DFT results

Q: What does r2SCAN+rVV10 give for CsEu2I5 (P21/c)?
A: The cell volume (32 atoms) is 1293 Å³.

Q: What does r2SCAN give for Rb2AlH5 (No. 123)?
A: The cell volume (Z = 1) is 138.8 Å³.

Q: What does r2SCAN+rVV10 give for Rh5Cd (P4/mmm)?
A: The cell volume is 86.27 Å³ and the number of formula units Z is 1.

Task: estimate the HSE06 result for CaPdO3 (No. 186).
Answer: cell volume (10 atoms) 136.8 Å³

Q: What does r2SCAN+U give for Cr2ThO4 (No. 88)?
A: The cell volume (Z = 4) is 348.9 Å³ and the volume per atom is 12.46 Å³.

Q: What does PBE+D3(BJ) give for CdPbSeTe (No. 25)?
A: The cell volume (4 atoms) is 150.2 Å³ and the volume per atom is 37.54 Å³.

Task: estimate the r2SCAN result for Ti8O15 (No. 35).
Answer: cell volume 545.1 Å³ and number of atoms in the cell 46

Task: estimate the MACE-MPA-0 (machine-learned potential) result for CdHg3Zn2Se6 (No. 1).
Answer: cell volume 338.7 Å³, number of formula units Z 1 and volume per atom 28.22 Å³

Q: What does r2SCAN give for Ba4SrO5 (No. 87)?
A: The cell volume is 409.2 Å³, the number of formula units Z is 2 and the volume per atom is 20.46 Å³.

Q: What does r2SCAN give for Ba4SeTe3 (Cmmm)?
A: The cell volume is 674.9 Å³ and the number of formula units Z is 2.

Task: estimate the r2SCAN result for Ag3AsS3 (C2/c).
Answer: cell volume (Z = 8) 1220 Å³

Q: What does PET-OMat-S+D3(BJ) (machine-learned potential) give for WMoS2Se2 (No. 187)?
A: The cell volume is 111.8 Å³ and the number of formula units Z is 1.

Q: What does MACE-MPA-0 (machine-learned potential) give for Mn3Cr4Fe3CoSi5 (No. 160)?
A: The cell volume (hexagonal axes, 48 atoms) is 539.5 Å³ and the volume per atom is 11.24 Å³.

Task: estimate the r2SCAN result for La8Bi2Sb3AsTe2 (No. 2).
Answer: cell volume 554.8 Å³, number of atoms in the cell 16 and volume per atom 34.67 Å³

Task: estimate the MACE-MPA-0 (machine-learned potential) result for NbZrGe2O8 (No. 115).
Answer: cell volume 130.3 Å³ and number of formula units Z 1

Q: What does PBE give for NaNbO2 (No. 164)?
A: The cell volume (16 atoms) is 189.5 Å³.

Q: What does r2SCAN give for NiAuIn4 (No. 123)?
A: The cell volume (Z = 1) is 128.8 Å³ and the volume per atom is 21.47 Å³.

Q: What does r2SCAN give for ReAlSi (I4mm)?
A: The cell volume is 80.82 Å³, the number of formula units Z is 2 and the volume per atom is 13.47 Å³.

Task: estimate the r2SCAN result for Zn2GeS4 (I-4).
Answer: cell volume 289.2 Å³ and number of atoms in the cell 14

Task: estimate the MACE-MPA-0+D3(BJ) (machine-learned potential) result for Ga2SeS (No. 156).
Answer: cell volume (8 atoms) 187.1 Å³

Task: estimate the r2SCAN+rVV10 result for GeSb3Te6 (No. 11).
Answer: cell volume 658.4 Å³, number of formula units Z 2 and volume per atom 32.92 Å³

Q: What does PBEsol give for CoAg7 (No. 139) (remark: not the ground state)?
A: The cell volume is 255.7 Å³ and the number of formula units Z is 2.

Q: What does PBE give for Ta2AsP (No. 44)?
A: The cell volume is 134.2 Å³, the number of formula units Z is 2 and the volume per atom is 16.77 Å³.

Task: estimate the PBEsol result for FrKAgAuTe2 (P3m1).
Answer: cell volume (6 atoms) 202.3 Å³ and volume per atom 33.72 Å³

Task: estimate the PBEsol result for Sc6Sn2SiTe3 (No. 12) (remark: doubtful: it relaxed to a cell whose proportions differ from the given one's by over 8%).
Answer: cell volume 571.8 Å³ and number of formula units Z 2

Task: estimate the r2SCAN result for Zr6Cu16Al7 (No. 225).
Answer: cell volume 1672 Å³ and number of formula units Z 4

Q: What does rev-vdW-DF2 give for GeClBr (C2/m)?
A: The cell volume is 338.1 Å³ and the number of atoms in the cell is 12.

Task: estimate the PBEsol result for CdZnTiSe4 (No. 82).
Answer: cell volume 352.2 Å³ and number of atoms in the cell 14

Q: What does r2SCAN+rVV10 give for Zr4AlC3 (No. 194)?
A: The cell volume is 243.2 Å³ and the number of atoms in the cell is 16.

Task: estimate the PET-OMat (a learned potential that was trained on PBE), at its own relaxed structure and not DFT's result for rock-salt niobium nitride.
Answer: cell volume (8 atoms) 88.40 Å³

Task: estimate the PBE result for Nb4C3N (Fmm2).
Answer: cell volume (Z = 4) 365.4 Å³

Task: estimate the PET-MAD-S 1.6+D3(BJ) (machine-learned potential) result for SnPbTi2O6 (No. 107).
Answer: cell volume 258.2 Å³ and number of atoms in the cell 20